DFT results

Within rSCAN, CsYTe2 in P-3m1 is found to have a unit cell volume (Z = 1) of 160.4 Å³.
Ti6MnIr5 in Cmmm was studied in DFT (r2SCAN), where its unit cell volume equals 350.2 Å³, its number of formula units Z equals 2 and its volume per atom equals 14.59 Å³.
Co5IrNi3 in P31m was studied in DFT (r2SCAN), where its unit cell volume (9 atoms) equals 100.4 Å³ and its volume per atom equals 11.16 Å³.
Within DFT (r2SCAN), Li4CoFeS4 in Pm is found to have a unit cell volume (Z = 1) of 174.5 Å³.
Within PBE+U, EuGd2Se4 in I-42d is found to have a unit cell volume (Z = 4) of 712.0 Å³.
RbInBiH in R3m was studied in r2SCAN+rVV10, where its unit cell volume (hexagonal axes, Z = 3) equals 378.5 Å³.
CsOH·2H2O in P4mm was studied in DFT (r2SCAN), where its unit cell volume (Z = 1) equals 100.9 Å³.
HfCuGa in P-6m2 was studied in DFT (PBEsol), where its unit cell volume (Z = 2) equals 94.66 Å³.
Within r2SCAN+rVV10, LaCuZnAs2 in Cm is found to have a unit cell volume (Z = 2) of 208.7 Å³.
YbPt5 in Cm was studied in DFT (PBEsol), where its unit cell volume equals 202.4 Å³ and its number of formula units Z equals 2.
B2AlP2As in I-4m2 was studied in optB88-vdW, where its unit cell volume (12 atoms) equals 184.3 Å³ and its volume per atom equals 15.36 Å³.
LiSnN in P63mc was studied in DFT (PBEsol), where its unit cell volume equals 89.32 Å³, its number of atoms in the cell equals 6 and its volume per atom equals 14.89 Å³.
Within DFT (PBEsol), Au3Sb4Sn2 in P-3m1 is found to have a unit cell volume (Z = 1) of 229.1 Å³.
Within EAM (force field), CoNi2Pt2Pd in I-4m2 is found to have a unit cell volume (24 atoms) of 305.8 Å³.
Within Stillinger-Weber (force field), Zn3SeTe2 in P3m1 is found to have a unit cell volume of 317.8 Å³ and a number of formula units Z of 2.
Within DFT (PBE), Ba2FeNbO6 in Amm2 is found to have a unit cell volume of 277.4 Å³, a number of atoms in the cell of 20 and a volume per atom of 13.87 Å³.
Within DFT (r2SCAN), Ba3SrRh2O9 in P-3m1 is found to have a unit cell volume (15 atoms) of 233.5 Å³.
Ti3MoSi8 in C222 was studied in optB86b-vdW, where its unit cell volume equals 333.7 Å³ and its number of atoms in the cell equals 24.
Within DFT (LDA), Ge2Ga2Te5 in P-3m1 is found to have a unit cell volume (Z = 1) of 233.1 Å³ and a volume per atom of 25.90 Å³.
Within DFT (r2SCAN), Au2Al in P21/m is found to have a unit cell volume (Z = 2) of 103.7 Å³.
Within DFT (r2SCAN), Lu7GeNb7WO32 in P2 is found to have a unit cell volume of 570.7 Å³ and a number of formula units Z of 1.
Ta3W in Cmcm was studied in hybrid DFT (HSE06), where its unit cell volume (16 atoms) equals 279.1 Å³.
Within DFT (PBEsol), tantalum digermanide (TaGe2) in Fddd is found to have a unit cell volume of 381.9 Å³, a number of formula units Z of 8 and a volume per atom of 15.91 Å³.
Within PET-OMat-S (machine-learned potential), D019 Ti3Sn in P63/mmc is found to have a unit cell volume of 144.3 Å³ and a number of formula units Z of 2.